When Fe3VSe4 (P-4) is calculated with DFT-HSE06, the calculated direct band gap is 1.68 eV.
We ran DFT-r2SCAN on Ti3NS3 (P21/m) and found that its occupation n_3d per Ti atom is 2.6, its occupied Ti 3d band center relative to the Fermi level is -3.16 eV, its occupation n_2p per N atom is 4.2, its occupied N 2p band center relative to the Fermi level is -5.56 eV, its occupation n_3p per S atom is 4.6 and its occupied S 3p band center relative to the Fermi level is -3.88 eV.
We ran DFT-r2SCAN on BaPr2MnS5 (I4/mcm) and found that its electron eff. mass (ab plane) is 0.41 m_e and its electron effective mass along c is 1.2 m_e.
When a (100) film of CaCuAl (about 14 Å thick (on the ordered crystal's own axes)) is calculated with DFT-PBEsol, the DOS near EF (about ±0.2 eV) is 0.478 states/eV per atom.